Computed values

At the BEEF-vdW level, Cs2CaCd2S4 [C2/m] shows a unit cell volume (Z = 2) of 551.3 Å³.

According to r²SCAN, Li2YScO4 [I-4m2] has a unit cell volume of 183.7 Å³, a number of atoms in the cell of 16 and a volume per atom of 11.48 Å³.

At the PET-MAD-S 1.6+D3(BJ) (machine-learned potential) level, luzonite-type InGa3P4 shows a cell volume (8 atoms) of 169.8 Å³ and a volume per atom of 21.23 Å³.

According to r2SCAN+rVV10, K2Na(OH)3·6H2O [Cmm2] has a unit cell volume of 457.9 Å³ and a number of atoms in the cell of 54.

According to PBEsol, PtAgCuIn [Pmmm] has a cell volume V of 62.94 Å³ and a number of formula units Z of 1.

According to r2SCAN+rVV10, Ni5InP [P4/mmm] has a unit-cell volume of 84.08 Å³ and a number of formula units Z of 1.

According to r²SCAN, LaMg2Si2 [I4/mmm] has a unit-cell volume (10 atoms) of 216.0 Å³ and a volume per atom of 21.60 Å³.

According to r2SCAN+D3(BJ), OsO4 [C2/c] has a volume of the conventional unit cell of 302.3 Å³ and a number of atoms in the cell of 20.

At the PBE+D3(BJ) level, Li4Ga4SSe7 [P3m1] shows a cell volume of 364.8 Å³, a number of atoms in the cell of 16 and a volume per atom of 22.80 Å³.

At the r²SCAN level, Cu2ZnO4 [Fd-3m] shows a unit cell volume of 565.0 Å³ and a number of formula units Z of 8.

According to PET-MAD-S 1.6 (machine-learned potential), Na2Li2CaBi2 [R-3m] has a cell volume (hexagonal axes, 21 atoms) of 558.0 Å³ and a volume per atom of 26.57 Å³.

At the PBEsol level, La2CoCu2 [Cmcm] shows a volume of the conventional unit cell of 405.2 Å³ and a number of atoms in the cell of 20.